Computed values

## WC-type MoP(0001) contact on hexagonal WS2(0001)
r²SCAN+rVV10 with HSE06 band edges results
remark: this method failed a lab check: a barrier's change between two metals on one substrate
Φ_Bn: 0.59 eV
Φ_Bp: 0.92 eV

## PdSn4 deposited on InAlP2(001)
r²SCAN with HSE06 band edges results
remark: this method failed its lab check
Φ_Bn: 1.12 eV
Φ_Bp: 1.11 eV

## Pt(001)/β-YF3-type YF3(010) interface
r²SCAN+rVV10 with HSE06 band edges results
Φ_Bn: 4.71 eV

## cubic TiN(100) contact on cubic NaCl(100)
r²SCAN+rVV10 with HSE06 band edges results
remark: this method failed a lab check: a barrier's change between two metals on one substrate
Φ_Bn: 1.78 eV
Φ_Bp: 4.91 eV

## delafossite PtCoO2(01-12) contact on trigonal Te(10-10)
r²SCAN+rVV10 with HSE06 band edges results
remark: this method failed a lab check: a barrier's change between two metals on one substrate
Φ_Bn: 0.44 eV
Φ_Bp: -0.03 eV

## P63/mmc Hf(10-11) on I41/amd HfSiO4(100)
r²SCAN+rVV10 with HSE06 band edges results
remark: this method failed a lab check: a barrier's change between two metals on one substrate
Φ_Bn: 1.86 eV
Φ_Bp: 5.43 eV

## orthorhombic TiSi(210) contact on orthorhombic AlGaN2(010) [wurtzite (10-10)]
r²SCAN+rVV10 with HSE06 band edges results
remark: this method failed a lab check: a barrier's change between two metals on one substrate
Φ_Bn: 1.97 eV
Φ_Bp: 2.42 eV

## monolayer PdSe2 on Sn(100)
r²SCAN+rVV10 with HSE06 band edges results
remark: this method failed a lab check: a barrier's change between two contacts, against spectra
Φ_Bn: 0.682 eV
Φ_Bp: 1.56 eV

## fluorite-type PtIn2(111) contact on hexagonal ZnS(0001)A [4H polytype]
r²SCAN+rVV10 with HSE06 band edges results
remark: this method failed a lab check: a barrier's change between two metals on one substrate
Φ_Bn: 1.65 eV
Φ_Bp: 1.80 eV

## Fe deposited on 6H-SiC(000-1)
r²SCAN with HSE06 band edges results
remark: this method failed its lab check
Φ_Bn: 0.67 eV
Φ_Bp: 2.24 eV

## Fm-3m Cu(111) on P-3m1 Pr2O2S(0001)
r²SCAN+rVV10 with HSE06 band edges results
remark: this method failed a lab check: a barrier's change between two metals on one substrate; 4f levels left out
Φ_Bn: 1.36 eV
Φ_Bp: 2.52 eV

## orthorhombic CuTe(001) contact on monoclinic Te2O5(100)
r²SCAN+rVV10 with HSE06 band edges results
remark: this method failed a lab check: a barrier's change between two metals on one substrate
Φ_Bn: 1.76 eV
Φ_Bp: 1.57 eV

## Pd in place of Co at the interface of CoSi2(001) on Si0.5Ge0.5(001), 1.62×10¹⁴ per cm²
hybrid DFT (HSE06) results
remark: an idealized interface; the same calculation in r2SCAN failed its lab check
n-type Schottky barrier height: 0.43 eV
valence-band Schottky barrier: 0.50 eV

## V(110)/La-ended X1 oxyorthosilicate-type La2SiO5(010) interface
r²SCAN+rVV10 with HSE06 band edges results
Φ_Bn: 1.83 eV

## Ta(110)/rock salt-type NaCl(001) interface
r²SCAN+rVV10 with HSE06 band edges results
Φ_Bn: 2.09 eV

## AlB2-type YSi2(10-11) contact on tetragonal AgTcO4(001)
r²SCAN+rVV10 with HSE06 band edges results
remark: this method failed a lab check: a barrier's change between two metals on one substrate
Φ_Bn: 0.203 eV
Φ_Bp: 2.31 eV

## fcc Pd(111) contact on α-Cr2O3(0001)
r²SCAN+rVV10 with HSE06 band edges results
remark: this method failed a lab check: a barrier's change between two metals on one substrate
Φ_Bn: 2.33 eV
Φ_Bp: 2.22 eV

## L12 NbIr3(100) contact on tetragonal WO3(001)
r²SCAN+rVV10 with HSE06 band edges results
remark: this method failed a lab check: a barrier's change between two metals on one substrate
Φ_Bn: -0.96 eV
Φ_Bp: 2.63 eV

## tetragonal MoSi2(001) contact on orthorhombic CaSO4(010), coincidence cell 4
r²SCAN+rVV10 with HSE06 band edges results
remark: this method failed a lab check: a barrier's change between two metals on one substrate
Φ_Bn: 3.36 eV
Φ_Bp: 4.86 eV

## amorphous Sc2O3 on Ge
r²SCAN with hybrid band edges, after melting in r²SCAN results
remark: this method failed its lab check
ΔE_c (Sc2O3 relative to Ge): 2.434 eV
ΔE_v (Ge relative to Sc2O3): 2.725 eV

## Nb(110) on LaScO3(100) (orthorhombic perovskite structure)
r²SCAN+rVV10 with HSE06 band edges results
Φ_Bn: 1.33 eV

## Fm-3m Cu(100) on P21 HfZrO4(001) [ferroelectric hafnia (100)]
r²SCAN+rVV10 with HSE06 band edges results
remark: this method failed a lab check: a barrier's change between two metals on one substrate
Φ_Bn: 1.34 eV
Φ_Bp: 4.38 eV

## Pm-3m MgPd(110) on P2/c GdTaO4(010)
r²SCAN+rVV10 with HSE06 band edges results
remark: this method failed a lab check: a barrier's change between two metals on one substrate; 4f levels left out
Φ_Bn: 0.75 eV
Φ_Bp: 4.85 eV

## fcc Au(100) contact on tetragonal SrTiN2(001)
r²SCAN+rVV10 with HSE06 band edges results
remark: this method failed a lab check: a barrier's change between two metals on one substrate
Φ_Bn: 0.996 eV
Φ_Bp: 0.921 eV